Simulation summary

Compound  Symmetry  Method  Result
rhombohedral BiI3  R-3  r2SCAN+rVV10  field gradient Vzz (Bi) 0.94 ×10²¹ V/m²; field gradient's asymmetry (Bi) 0.00; quadrupole coupling size (Bi) 9.54 MHz; highest NQR line (Bi) 1.59 MHz; field gradient Vzz (I) -41.2 ×10²¹ V/m²; field gradient's asymmetry (I) 0.07
Cs4Na3CaAu8  Pm  r2SCAN  shear modulus 10 GPa; Young's modulus 26 GPa
C14H10CoN6O4  Cc  r2SCAN+rVV10  shear modulus 5.6 GPa; Young's modulus 15.5 GPa; Poisson ratio 0.37; density 1.70 g/cm³; hydrostatic bulk modulus 20.0 GPa; universal anisotropy index 1.8
ScRu2IrC  P4/mmm  r2SCAN  plasma frequency 4.20 eV; rms Fermi velocity 5.60 ×10⁵ m/s; resistivity times mean free path 15.9 ×10⁻¹⁶ Ω m²; lowest plasma frequency 3.69 eV; highest plasma frequency 4.44 eV; resistivity times mean free path along best axis 14.5 ×10⁻¹⁶ Ω m²